| Formula | Space group | Functional | K0 [GPa] |
|---|---|---|---|
| GaInTi6 | P-6m2, #187 | DFT-PBEsol | 123 |
| Ir2CoV | P4/mmm, #123 | DFT (r2SCAN) | 278 |